Computed values

When an O monovacancy in amorphous HfSiO$_4$ (site average) is calculated with DFT-HSE06 (remark: this method failed its lab check; a learned potential made the glass), the effective correlation energy U (charge +1) is -1.27 eV, the effective correlation energy U (charge 0) is 2.76 eV and the effective correlation energy U (charge -1) is -0.20 eV. When a Cl interstitial defect in amorphous Si$_4$N$_2$O$_5$ (site average) is calculated with DFT-HSE06 (remark: this method failed its lab check in oxides; a learned potential made the glass; HSE06 spreads holes too much in silica), the effective correlation energy U (charge 0) is 0.41 eV. We ran DFT-HSE06 on As on Ti's site in amorphous SrTiO3 (mean over sites) (remark: this method failed its lab check; a learned potential made the glass) and found that its effective correlation energy U (charge 0) is -1.67 eV. We ran DFT-HSE06 on N at the O position in amorphous Y$_2$O$_3$ (site average) (remark: this method failed its lab check; a learned potential made the glass) and found that its effective correlation energy U (charge 0) is -0.22 eV. We ran DFT-HSE06 on a native N interstitial in amorphous AlN (site average) (remark: this method failed its lab check in oxides; a learned potential made the glass) and found that its effective correlation energy U (charge 0) is 0.19 eV, its effective correlation energy U (charge -1) is 1.56 eV and its effective correlation energy U (charge -2) is -0.80 eV. When Cr at the Si position in amorphous SiO$_2$ (site average) is calculated with DFT-HSE06 (remark: this method failed its lab check; a learned potential made the glass; HSE06 spreads holes too much in silica), the effective correlation energy U (charge +1) is 1.92 eV, the effective correlation energy U (charge 0) is 2.87 eV and the effective correlation energy U (charge -1) is 2.74 eV. When a Fe interstitial defect in amorphous TiO$_2$ (site average) is calculated with DFT-HSE06 (remark: this method failed its lab check; a learned potential made the glass), the effective correlation energy U (charge +3) is 1.47 eV. When a Ti interstitial defect in amorphous SiN$_{1.333}$ (site average) is calculated with DFT-HSE06 (remark: this method failed its lab check in oxides; a learned potential made the glass), the effective correlation energy U (charge +2) is 1.18 eV and the effective correlation energy U (charge +1) is 0.14 eV. We ran DFT-HSE06 on interstitial Au in amorphous Si2N2O (mean over sites) (remark: this method failed its lab check in oxides; a learned potential made the glass) and found that its effective correlation energy U (charge 0) is -0.24 eV. We ran DFT-HSE06 on P on Si's site in amorphous Hf2Si2O5N2 (mean over sites) (remark: this method failed its lab check in oxides; a learned potential made the glass; only 1 of 6 sites gave a value) and found that its effective correlation energy U (charge 0) is -1.28 eV.